When cubic Hf$_3$Ni$_3$As$_4$ (I-43d, cubic) is calculated with r²SCAN, the isochoric molar heat capacity at 50 K is 66 J/(mol K), the isochoric molar heat capacity at 100 K is 153 J/(mol K), the isochoric molar heat capacity at 200 K is 217 J/(mol K), the isochoric molar heat capacity at 298 K is 234 J/(mol K), the isochoric molar heat capacity at 600 K is 245 J/(mol K) and the isochoric molar heat capacity at 1000 K is 248 J/(mol K).